| compound | space group | functional | result |
|---|---|---|---|
| La₂MgGa₆ | P3̄m1 | r²SCAN | ρλ along the worst axis 36.7 ×10⁻¹⁶ Ω m² |
| La₃Al₄Ge₆ | P3̄m1 | r²SCAN | ρλ along the worst axis 267 ×10⁻¹⁶ Ω m² |
| CaLaRhAu | Amm2 | r²SCAN | ρλ along the worst axis 21.1 ×10⁻¹⁶ Ω m² |
| La5Sn3S | P63/mcm | r²SCAN | ρλ along the worst axis 73.5 ×10⁻¹⁶ Ω m²; transport spin polarisation 66 % |
| Ru₂AlSi | P4/mmm | r²SCAN | ρλ along the worst axis 9.57 ×10⁻¹⁶ Ω m² |
| Ce₂Zn₅Sn | Cmcm | r²SCAN | ρλ along the worst axis 60.8 ×10⁻¹⁶ Ω m²; transport spin polarisation -27 % |
| Ti₃Ni₂RhGa₃ | P6̄2m | r²SCAN | ρλ along the worst axis 77.1 ×10⁻¹⁶ Ω m²; transport spin polarisation 21 % |
| Er₄Ni₂InGe₄ | C2/m | r²SCAN | ρλ along the worst axis 43.3 ×10⁻¹⁶ Ω m² |